Simulation summary

Gd2O2(CN2) (gadolinium dioxymonocyanamide) [No. 164] by r2SCAN+rVV10 => density ρ 6.37 g cm⁻³, formation energy ΔEcp relative to the most competing phases -67 meV/atom, cohesion energy 6.87 eV/atom
In (indium) [No. 139] by DFT-LDA => bulk resistivity × MFP, basal plane 6.870 10⁻¹⁶ Ω m², c-axis resistivity–mean free path product 7.514 10⁻¹⁶ Ω m²